Ba1 Bi2 O6 Sr1 (P2$_1$, #4), electron transport by HSE06 + SOC -> Seebeck coefficient at 600 K (doping 1e+18 per cm³) -474 μV/K, Seebeck coefficient at 600 K (doping 1e+19 per cm³) -283 μV/K, Seebeck coefficient at 600 K (doping 1e+20 per cm³) -142 μV/K, Seebeck coefficient at 600 K (doping 1e+21 per cm³) -58 μV/K
Ag2 S3 Te1 (Cc, #9), electron transport by HSE06 + SOC -> Seebeck coefficient at 600 K (doping 1e+18 per cm³) -654 μV/K, Seebeck coefficient at 600 K (doping 1e+19 per cm³) -456 μV/K, Seebeck coefficient at 600 K (doping 1e+20 per cm³) -261 μV/K, Seebeck coefficient at 600 K (doping 1e+21 per cm³) -93 μV/K
Sc1 Se2 (C2/m, #12), free holes by r²SCAN + SOC (remark: The undoped crystal's own electrons and holes change the coefficient by 10 μV/K or more up to 10¹⁸ per cm³ at 900 K, and the second set's often at heavier doping and lower temperature too. Those values hang on the gap, and on giving electrons and holes the same relaxation time. r2SCAN usually makes a gap too narrow. HSE06 gives these bands a gap of 1.90 eV) -> Seebeck coefficient at 600 K (doping 1e+18 per cm³) 708 μV/K, Seebeck coefficient at 600 K (doping 1e+19 per cm³) 510 μV/K, Seebeck coefficient at 600 K (doping 1e+20 per cm³) 315 μV/K, Seebeck coefficient at 600 K (doping 1e+21 per cm³) 140 μV/K
neodymium oxysulphide (P$\bar{3}$m1, #164), free holes by r²SCAN + SOC -> Seebeck coefficient at 600 K (doping 1e+18 per cm³) 679 μV/K, Seebeck coefficient at 600 K (doping 1e+19 per cm³) 481 μV/K, Seebeck coefficient at 600 K (doping 1e+20 per cm³) 289 μV/K, Seebeck coefficient at 600 K (doping 1e+21 per cm³) 122 μV/K